Simulation summary

Q: What does SevenNet-l3i5+D3(BJ) (machine-learned potential) give for CsRbLi2Zn2O4 in C222?
A: The unit-cell volume is 293.3 Å³ and the number of formula units Z is 2.

Task: estimate the HISS result for TiV$_{2}$Ru in F$\bar{4}$3m.
Answer: unit-cell volume 215.9 Å³ and number of formula units Z 4

Q: What does r2SCAN+rVV10 give for Ca$_{4}$InN in Cmcm?
A: The unit-cell volume is 631.2 Å³ and the number of formula units Z is 4.

Task: estimate the PBEsol result for KTiSe$_{2}$ in C2/c.
Answer: unit-cell volume (16 atoms) 471.6 Å³ and volume per atom 29.47 Å³

Task: estimate the r2SCAN+rVV10 result for 1T-HfSe$_{2}$.
Answer: unit-cell volume 75.57 Å³ and number of atoms in the cell 3

Task: estimate the HSE03 result for LaPdGaN in P4/nmm.
Answer: unit-cell volume (Z = 2) 140.8 Å³

Q: What does HSE06 give for MgZn$_{2}$HgSe$_{4}$ in Aem2?
A: The unit-cell volume is 811.3 Å³ and the number of formula units Z is 4.

Q: What does r2SCAN+D3 give for BeCH$_{4}$Br$_{2}$ in Aem2?
A: The unit-cell volume is 504.6 Å³ and the number of formula units Z is 4.

Q: What does HISS give for SrZn$_{3}$Si in I4mm?
A: The unit-cell volume (10 atoms) is 196.1 Å³.

Task: estimate the PET-OMat-S (machine-learned potential) result for CrTiNbN$_{3}$ in P$\bar{3}$m1.
Answer: unit-cell volume 117.3 Å³, number of formula units Z 2 and volume per atom 9.777 Å³

Task: estimate the PBEsol result for In$_{4}$Sb$_{3}$P in P$\bar{4}$3m.
Answer: unit-cell volume (8 atoms) 257.2 Å³

Q: What does r2SCAN give for Rb$_{2}$BaHfO$_{4}$ in P2/c?
A: The unit-cell volume is 292.6 Å³ and the number of atoms in the cell is 16.

Task: estimate the PBEsol result for Ti2CSi in R-3m.
Answer: unit-cell volume (hexagonal axes) 153.2 Å³ and number of formula units Z 3

Q: What does PBEsol give for NbPt$_{2}$ in Immm?
A: The unit-cell volume is 93.25 Å³ and the number of atoms in the cell is 6.

Q: What does PBEsol give for TaNbAsSb in Pmm2?
A: The unit-cell volume is 151.4 Å³ and the number of formula units Z is 2.

Q: What does AM05 give for Y$_{2}$SnMoO$_{8}$ in I$\bar{4}$?
A: The unit-cell volume is 296.8 Å³ and the number of atoms in the cell is 24.

Task: estimate the PBEsol result for SrHfO$_{3}$ in Cmcm.
Answer: unit-cell volume (Z = 8) 537.7 Å³

Task: estimate the revPBE+D3(BJ) result for alpha-AlF$_{3}$.
Answer: unit-cell volume (hexagonal axes, 24 atoms) 264.9 Å³

Q: What does PBEsol give for ZrPSe in Immm?
A: The unit-cell volume (Z = 4) is 223.7 Å³.

Q: What does r2SCAN give for Zr3TaN2 in Cmcm?
A: The unit-cell volume (Z = 4) is 368.4 Å³.

Q: What does r2SCAN give for TbCd$_{3}$ in P6$_{3}$/mmc?
A: The unit-cell volume is 185.6 Å³ and the number of atoms in the cell is 8.

Q: What does r2SCAN give for TaNb$_{3}$AsP$_{3}$ in Cm?
A: The unit-cell volume (16 atoms) is 260.6 Å³.

Task: estimate the PET-OMat-S (machine-learned potential) result for Ir$_{3}$Cu$_{2}$ in R$\bar{3}$m.
Answer: unit-cell volume (hexagonal axes, 15 atoms) 205.2 Å³

Task: estimate the r2SCAN+U result for GaCrMoO$_{6}$ in P4$_{2}$nm.
Answer: unit-cell volume (Z = 2) 185.9 Å³ and volume per atom 10.33 Å³